Simulation summary

HSEsol+SOC run on purple plague (AuAl2), under biaxial strain of -1% in the (111) plane finished: lowest optical phonon at the zone centre (negative if imaginary) = 239.5 cm⁻¹
DFT-r2SCAN run on GaCr2Ti2S8 (Imm2) finished: net moment = 0.53 μB per atom
r²SCAN with spin–orbit coupling run on titanium diantimonide (TiSb2) (I4/mcm, No. 140), electrons (remark: The undoped crystal's own electrons and holes change the coefficient by 10 μV/K or more up to 10²¹ per cm³ at 300 K, up to 10²¹ at 600 K and up to 10²¹ at 900 K, and the second set's often at heavier doping and lower temperature too. Those values hang on the overlap, and on giving electrons and holes the same relaxation time. HSE06 gives these bands no gap) finished: Seebeck coefficient at 300 K (doping 1e+18 per cm³) = -22 μV/K, Seebeck coefficient at 300 K (doping 1e+19 per cm³) = -22 μV/K, Seebeck coefficient at 300 K (doping 1e+20 per cm³) = -24 μV/K, Seebeck coefficient at 300 K (doping 1e+21 per cm³) = -31 μV/K
DFT-r2SCAN run on trinickel phosphide (Ni3P) (I-4, No. 82) finished: mean Bader basin volume (Ni) = 10.2 Å³, mean Bader basin volume (P) = 12.0 Å³
r²SCAN+U+rVV10 run on ScVO2Cl2 (Pmm2) finished: electron mass (along b) = 2.2 m_e, electron mass (along a) = 2.5 m_e
TASK run on Hg2CdSeTe2 (I-4m2, No. 119) finished: mean electron mass = 0.03 electron masses
DFT-r2SCAN run on SnZnAu4Mg2 (R-3m, No. 166) finished: states at the Fermi level = 0.25 per eV per atom
DFT-r2SCAN run on PbSrF4 (P4/mmm, No. 123) finished: mean electron mass = 0.52 electron masses
DFT-HSE06 run on AlAs (F-43m), N migration by the vacancy mechanism, zinc-blende, on As's site, paired with a vacancy of As, charge -1 finished: migration barrier (in all three dimensions) = 2.27 eV, top of the highest hop in which the guest moves = 2.08 eV
r²SCAN+U shifted to the HSE06 gap run on Ra2CuMnP4O14 (P1, No. 1) finished: theoretical onset above band gap = 0.02 eV, direct absorption at 589 nm = 0.00 per μm, efficiency of an ideal solar cell 0.5 μm thick by direct absorption = 1.8 %
HSE12s run on Zn2Si (Fm-3m), +1% biaxial strain in the (001) plane finished: lowest optical phonon at the zone centre (negative if imaginary) = 133.2 cm⁻¹
r²SCAN with spin–orbit coupling run on Hg4MgTe5 (I-4m2, No. 119) (remark: The undoped crystal's own electrons and holes change the coefficient by 10 μV/K or more up to 10¹⁹ per cm³ at 300 K, up to 10¹⁹ at 600 K and up to 10²⁰ at 900 K, and the second set's often at heavier doping and lower temperature too. Those values, of which some even have their sign reversed, hang on the gap, and on giving electrons and holes the same relaxation time. r2SCAN can close a real gap. HSE06 gives these bands a gap of 0.22 eV) finished: undoped conductivity over relaxation time (a, 300 K) = 0.47 ×10¹⁸ per Ω m s, undoped conductivity over relaxation time (a, 600 K) = 1.3 ×10¹⁸ per Ω m s, undoped conductivity over relaxation time (a, 900 K) = 2.3 ×10¹⁸ per Ω m s, undoped conductivity over relaxation time (c, 300 K) = 0.33 ×10¹⁸ per Ω m s, undoped conductivity over relaxation time (c, 600 K) = 0.97 ×10¹⁸ per Ω m s, undoped conductivity over relaxation time (c, 900 K) = 1.8 ×10¹⁸ per Ω m s
r²SCAN+rVV10 run on Mo4Y2O15 (P2_1/c, No. 14) finished: energy of formation = -2.62 eV per atom
SevenNet-l3i5 (machine-learned potential) run on LuY3La2O9 (P3m1, No. 156), under biaxial strain of -0.8% in the (10-10) plane finished: volume = 14.6 Å³ per atom
r²SCAN shifted to the HSE06 gap run on CrN (Cmcm) finished: refractive index at 589 nm (along a) = 3.85, refractive index at 589 nm (along b) = 3.80, refractive index at 589 nm (along c) = 4.92 [experimental value: CrN (carlsbergite, Fm-3m): refractive index = 2.439 (film, at 800 nm, spectroscopic ellipsometry)]
DFT-PBEsol run on Cu2TeSe2 (C2/m, No. 12) finished: energy of formation = 0.03 eV per atom